Calculated properties

La2MgAu4Sn (space group P-3m1)
functional: r²SCAN
V/N: 24 Å³/atom

Cd4SSe2Te (space group R3m), -2% biaxial strain in the (10-10) plane
functional: HSE06
V/N: 29 Å³/atom

KMgBe2F8 (space group P-1)
functional: r²SCAN
V/N: 12 Å³/atom

As2O7Zn2 (space group C2/c)
functional: r²SCAN
V/N: 12 Å³/atom

C3Cr2Hf2 (space group C2/m)
functional: PBEsol
V/N: 11 Å³/atom

TlBiW2O8 (space group C2/c)
functional: r²SCAN+rVV10
V/N: 14 Å³/atom

As7Ga6Sc (space group R3m)
functional: r²SCAN
V/N: 24 Å³/atom

Co6Cu (space group C2/m)
functional: r²SCAN
V/N: 11 Å³/atom

Cu2Se2SiTe2Zn (space group C2)
functional: r²SCAN
V/N: 24 Å³/atom

NbSnPtTe6 (space group R3)
functional: r²SCAN+rVV10
V/N: 29 Å³/atom

AgI5Rb2Sr (space group Cmc21)
functional: r²SCAN+rVV10
V/N: 41 Å³/atom

NiAs-type ScTe, (10-10)-plane biaxial strain: -0.5%
functional: PBEsol
V/N: 24 Å³/atom